- Cu2Fe3Ti(PO4)6 (space group P1): r²SCAN+U plasma frequency 0.39 eV, rms Fermi velocity 0.88 ×10⁵ m/s, resistivity times mean free path 302 ×10⁻¹⁶ Ω m², lowest plasma frequency 0.28 eV, highest plasma frequency 0.49 eV, resistivity times mean free path along best axis 206 ×10⁻¹⁶ Ω m²
- ordered ReS0.5SeTe0.5 (space group P-1), atomically thin sheet, 2 layers thick: r²SCAN+D3(BJ) surface ionization energy 5.2 eV